First-principles data

Task: estimate the r2SCAN meta-GGA result for chalcopyrite CdGeAs₂.
Answer: cell volume (16 atoms) 404.9 Å³ and volume per atom 25.30 Å³

Q: What does PET-MAD-S 1.6 (machine-learned potential) give for W₃Mo₂Si₁₀ (C2/m)?
A: The cell volume is 399.4 Å³ and the number of formula units Z is 2.

Q: What does HISS give for BaPdGa (P2₁/c)?
A: The cell volume (12 atoms) is 332.9 Å³ and the volume per atom is 27.74 Å³.

Task: estimate the SevenNet-l3i5 (machine-learned potential) result for BaZn₂Al (R-3m).
Answer: cell volume (hexagonal axes, Z = 3) 312.1 Å³

Q: What does SevenNet-l3i5 (machine-learned potential) give for Na₆TaNbO₁₆ (C2)?
A: The cell volume is 649.5 Å³, the number of formula units Z is 2 and the volume per atom is 13.53 Å³.

Task: estimate the B3PW91 result for CsNaLiAs (R3m).
Answer: cell volume (hexagonal axes) 400.0 Å³ and number of formula units Z 3

Q: What does PET-OMat-S+D3(BJ) (machine-learned potential) give for ScYN₂ (C2)?
A: The cell volume (Z = 6) is 308.0 Å³ and the volume per atom is 12.84 Å³.

Task: estimate the EAM (force field) result for Ta₈Pt (I4/mmm).
Answer: cell volume (Z = 2) 322.1 Å³ and volume per atom 17.89 Å³

Q: What does HSE06+D3 give for YI₃ (P6₃/mmc)?
A: The cell volume is 356.6 Å³, the number of atoms in the cell is 8 and the volume per atom is 44.57 Å³.

Task: estimate the MEAM (force field) result for Mn2FeNi (P4/mmm).
Answer: cell volume 47.41 Å³ and number of formula units Z 1

Task: estimate the CHGNet 0.3.0 (machine-learned potential) result for TiVO₄ (Pmn2₁).
Answer: cell volume (Z = 2) 139.0 Å³ and volume per atom 11.58 Å³

Task: estimate the DFT (PBEsol) result for ordered Mg₀.₂₅Cd₀.₂₅Zn₀.₅S (R3m).
Answer: cell volume (hexagonal axes) 512.0 Å³ and number of atoms in the cell 24

Task: estimate the r2SCAN meta-GGA result for Zr3Ru2NbN6 (P3m1).
Answer: cell volume (Z = 1) 131.7 Å³

Q: What does r2SCAN meta-GGA give for La₂NiPd₅ (P4/mmm)?
A: The cell volume (Z = 1) is 144.4 Å³ and the volume per atom is 18.05 Å³.

Task: estimate the r2SCAN+rVV10 result for HfPd₄Te₅Se₅ (P3m1).
Answer: cell volume (15 atoms) 352.2 Å³

Task: estimate the DFT (PBE) result for ordered In₀.₂₅Ga₀.₇₅As (Pm).
Answer: cell volume 201.6 Å³ and number of atoms in the cell 8

Task: estimate the r2SCAN meta-GGA result for CaAl2C2 (P-3m1).
Answer: cell volume 64.89 Å³ and number of formula units Z 1

Q: What does PBEsol+D3 give for MgHg₃Te₄ (P-43m)?
A: The cell volume is 268.7 Å³ and the number of formula units Z is 1.

Q: What does DFT (PBEsol) give for Pt₂Au (I4/mmm)?
A: The cell volume is 93.96 Å³ and the number of formula units Z is 2.

Task: estimate the r2SCAN+rVV10 result for Ba2CdSe3 (Pnma).
Answer: cell volume 749.3 Å³ and number of formula units Z 4

Q: What does revPBE+D3 give for chalcopyrite CuAlSe₂ (I-42d)?
A: The cell volume (Z = 4) is 336.0 Å³ and the volume per atom is 21.00 Å³.

Q: What does DFT (PBE) give for AlTaO₄ (C2/m)?
A: The cell volume is 290.2 Å³ and the number of formula units Z is 4.

Task: estimate the DFT (PBE) result for Sn6S3Se2Te (P4/mmm).
Answer: cell volume 328.8 Å³ and number of atoms in the cell 12

Task: estimate the GAM result for Na3CrH6 (C2/m).
Answer: cell volume 241.1 Å³ and number of formula units Z 2

Task: estimate the r2SCAN meta-GGA result for α-GeTe (R3m).
Answer: cell volume (hexagonal axes) 167.7 Å³, number of atoms in the cell 6 and volume per atom 27.95 Å³

Task: estimate the MACE-MPA-0 (machine-learned potential) result for Ti₂Pd₃ (Cmcm).
Answer: cell volume 317.2 Å³, number of atoms in the cell 20 and volume per atom 15.86 Å³

Task: estimate the r2SCAN+rVV10 result for LuYTe6 (Amm2).
Answer: cell volume 472.6 Å³, number of atoms in the cell 16 and volume per atom 29.54 Å³

Task: estimate the DFT (PBEsol) result for ordered Cs₀.₅Na₀.₅ZnP (P4mm).
Answer: cell volume 140.4 Å³, number of atoms in the cell 6 and volume per atom 23.39 Å³

Task: estimate the DFT (PBEsol) result for W3Pt (Pm-3n).
Answer: cell volume (Z = 2) 124.0 Å³ and volume per atom 15.50 Å³

Q: What does r2SCAN meta-GGA give for Mn2FePtPd2 (P4mm) (remark: not the ground state)?
A: The cell volume is 87.67 Å³ and the number of atoms in the cell is 6.

Task: estimate the MACE-MPA-0 (machine-learned potential) result for CsKI₂ (P-3m1).
Answer: cell volume 212.2 Å³ and number of formula units Z 1

Task: estimate the DFT (PBE) result for LiIn₂Ge (Fm-3m).
Answer: cell volume 364.0 Å³, number of atoms in the cell 16 and volume per atom 22.75 Å³